First-principles data

Compound & Space group & System & Method & Remark & Result \\
\hline
Mg$_{2}$Pd$_{9}$Sn & I4mm, tetragonal & - & r2SCAN & - & computed SOC-corrected band gap 0.00 eV \\
In$_{2}$GaAlN$_{4}$ & Imm2, orthorhombic & - & HSE06 & - & largest Al–ligand distance in the first coordination shell 1.934 angstrom \\
ZnPdF$_{5}$(11$\bar{1}$) surface & C2/c, monoclinic & top layer Zn, then 2 F, from the bulk band edges & r2SCAN & - & surface ionization potential 8.10 eV \\
KZrF$_{5}$ & P$\bar{1}$, triclinic & - & r2SCAN & - & formation enthalpy -3.84 eV/atom \\
Xe & Im-3m & at 1.5 GPa & r2SCAN+D3(BJ) & - & median optical transition energy 10.53 eV \\
In$_{6}$WO$_{12}$ & R$\bar{3}$, rhombohedral & - & LDA & - & computed energy band gap 1.94 eV \\
YAuS$_{2}$ & R$\bar{3}$m, rhombohedral & Au$_\text{i}$ defect & DD-RSH-CAM & - & (1-/1+) defect level above the top of the valence band 2.58 eV; (1-/1+) defect level below the bottom of the conduction band 0.80 eV \\
HfSi$_{3}$C$_{4}$ & P$\bar{4}$3m, cubic & Imm2 ordering, 50% unlike pairs & HSE06 & - & median optical transition energy 6.764 eV; energy difference ΔE with respect to the Amm2 ordered configuration -0.934 meV atom⁻¹ \\
β-trisilicon tetranitride & - & nearest-neighbor P$_\text{Si}$–Ge$_\text{Si}$ pair & r2SCAN & Ge_Si–P_Si(-5) has rearranged away from the named sites; some electrons of Ge_Si–P_Si(-5) may be the host's own; Ge_Si–P_Si(-5) may not be converged; some electrons of P_Si(-3) may be the host's own & binding energy of the complex (positive = bound) for (Ge$_\text{Si}$–P$_\text{Si}$)[5-] from Ge$_\text{Si}$[2-] + P$_\text{Si}$[3-] -1.64 eV \\
Cu$_{2}$MgGeS$_{2}$Te$_{2}$ & C2, monoclinic & - & r2SCAN & - & density 4.809 g/cm³; ⟨d$_{NN}$⟩ 2.390 angstrom; lattice constant a 12.46 angstrom; cell length b 5.791 angstrom; lattice constant c 5.801 angstrom; conventional unit cell angle β 116.3 degrees \\
ScZrPd$_{2}$ & Fm$\bar{3}$m, cubic & - & r2SCAN & - & unscreened Drude plasma energy 5.42 eV; lowest plasmon energy ħω_pl 11.19 eV; negative of the ratio of the real to the imaginary part of the permittivity at 633 nm 0.82; fraction of incident sunlight absorbed by an opaque specimen 38 %; luminous transmittance T$_{lum}$ for a 10 nm thin film 55 %; average interband ε₂ between 800 and 2500 nm 19 \\
LiInNpCl$_{6}$ & P$\bar{3}$1c, trigonal & - & r2SCAN+U & - & local magnetic moment on Np 2.89 μB \\